Compound; Symmetry; Functional; Result
Ru-Cu-Ir compound RuCuIr2; Fm-3m; MS-B86bl; theoretical bandgap 0.00 eV
silver beryllium tin selenide (Ag2BeSnSe4); I-4; r2SCAN+rVV10; "average on-site force constant of Ag 50 N/m; average on-site force constant of Be 108 N/m; average on-site force constant of Sn 188 N/m; average on-site force constant of Se 129 N/m"